Simulation summary

At the HSE level, 3R-copper(I) chromite (temperature: 300) shows a share of the heat-carrying phonons' scattering that is by four-phonon collisions at 300 K by the Boltzmann equation in HSE06 of 9.6 % and a free path beyond which half of the heat is carried at 300 K by the Boltzmann equation in HSE06 of 222.1 nm.